DFT-HSE06 run on NiCr15O24 (R3, #146) finished: theoretical gap of one spin = 4.54 eV
r²SCAN+rVV10 run on TlPaCl6 (C2/m, #12) finished: nearest neighbours (Pa–Cl) = 2.55 Å, nearest neighbours (Tl–Cl) = 3.31 Å
DFT-r2SCAN run on NiBiAs (P2_1/c, #14) finished: formation energy = -0.12 eV per atom
DFT-r2SCAN run on Hf3ZrO8 (P1, #1) finished: band gap at 300 K in r2SCAN = 4.02 eV
DFT-r2SCAN run on K2CaNpF8 (I-4m2) finished: energy above hull = 29 meV/atom, cohesive energy = 5.04 eV/atom, density = 4.52 g/cm³, formation energy with spin-orbit coupling = -3.776 eV/atom
r²SCAN+rVV10 run on C22H36N2O8S2 (P-1) finished: mean Bader basin volume (C) = 9.8 Å³, mean Bader basin volume (H) = 5.9 Å³, mean Bader basin volume (O) = 16.4 Å³, mean Bader basin volume (N) = 12.9 Å³, mean Bader basin volume (S) = 5.2 Å³
r²SCAN+rVV10 run on YMnInSe3 (P21/m) finished: largest spin moment within a sphere = 4.11 μB
DFT-r2SCAN run on Na4CdOF4(112) surface (P4/nmm, #129) finished: surface energy = 0.54 J/m²
r²SCAN with HSE06 band edges run on BeZnGe2As4 (I-4, #82), Ge vacancy defect (Vac_{Ge}), 2b lattice site, (x, y, z) = (0, 0, 0.5), growth limit where this defect forms most easily (remark: further charges may be stable) finished: formation energy with Fermi level in mid gap = 1.72 eV
r²SCAN+rVV10 run on YbMn2Sb2 (P-3m1, #164) finished: elastic constant (C11) = 93.5 GPa, elastic constant (C12) = 33.7 GPa, elastic constant (C13) = 30.7 GPa, elastic constant (C33) = 83.7 GPa, elastic constant (C44) = 32.6 GPa, elastic constant (C14) = 10.3 GPa
r²SCAN + SOC run on SrYAgTe2S (Cmcm, #63) (remark: The undoped crystal's own electrons and holes change the coefficient by 10 μV/K or more up to 10¹⁸ per cm³ at 900 K, and the second set's often at heavier doping and lower temperature too. Those values hang on the gap, and on giving electrons and holes the same relaxation time. r2SCAN usually makes a gap too narrow. HSE06 gives these bands a gap of 1.39 eV) finished: undoped conductivity over relaxation time (600 K) = 0.00012 ×10¹⁸ per Ω m s, undoped conductivity over relaxation time (900 K) = 0.0072 ×10¹⁸ per Ω m s
DFT-HSE06 run on anatase titanium dioxide, vacancy-mediated Y diffusion on the Ti sublattice, charge state -5 (remark: The guest and the vacancy have formal charges of one sign, so they may repel, and be kept together only by the definition; this method missed its lab check) finished: migration barrier (along [0 1 0]) = 2.30 eV
DD-RSH-CAM run on SbPS4 (antimony thiophosphate) (P-1, #2), interstitial Sb (Sb_{i}) (remark: further charges may be stable) finished: transition level above valence band (+3/0) = 1.71 eV, transition level below conduction band (+3/0) = 1.51 eV, transition level above valence band (0/-1) = 1.82 eV, transition level below conduction band (0/-1) = 1.39 eV
DFT-r2SCAN run on MoIr3/AlN(000-1) Schottky contact finished: interface energy = 2.59 J/m²
DFT-PBEsol run on pyrite-type nickel diphosphide finished: bulk modulus = 165 GPa
DFT-r2SCAN run on V4AuGeC2 (P-6m2, #187) finished: colour CIELAB (L*) = 79, colour CIELAB (a*) = 3, colour CIELAB (b*) = 3, colour CIELAB (C*) = 4